Simulation summary

Calculations on gamma-MoC (space group P-6m2) (-2% biaxial strain in the (0001) plane) with r2SCAN meta-GGA yield a frequency of the lowest Γ-point optical mode (negative values denote imaginary frequencies) of 527.3 1/cm.
Calculations on Mo$_2$CrSi (space group No. 131) with r2SCAN meta-GGA yield an imaginary part of the interband dielectric function at 0.5 eV of 73, an imaginary part of the interband dielectric function at 0.75 eV of 62, an imaginary part of the interband dielectric function at 1 eV of 47, an imaginary part of the interband dielectric function at 1.25 eV of 31, an imaginary part of the interband dielectric function at 1.5 eV of 27 and an imaginary part of the interband dielectric function at 2 eV of 33.
With r2SCAN meta-GGA, we obtain for RhPd2Sn2 (space group Cmc21) an imaginary part of the interband dielectric function at 3 eV of 12 and an imaginary part of the interband dielectric function at 5 eV of 8.4.
Calculations on Ba(N$_3$)$_2$ (space group No. 11) with r2SCAN meta-GGA (remark: without LO-TO splitting) yield a highest Γ-point phonon frequency of 2198 1/cm.